Simulation summary

Task: estimate the DFT-HSE06 result for Ti replacing Si (TiSi) in melt-quenched amorphous silicon-nitrogen-oxygen (40 at.% Si, 40 at.% N and 20 at.% O) (mean over sites) (remark: this method failed its lab check in oxides; a learned potential made the glass).
Answer: effective on-site correlation energy U at charge -1 1.38 eV

Q: What does DFT-HSE06 give for Sb replacing Ge (SbGe) in melt-quenched amorphous germanium-oxygen (33.3 at.% Ge and 66.7 at.% O) (mean over sites) (remark: this method failed its lab check; a learned potential made the glass)?
A: The effective on-site correlation energy U at charge 0 is -0.11 eV.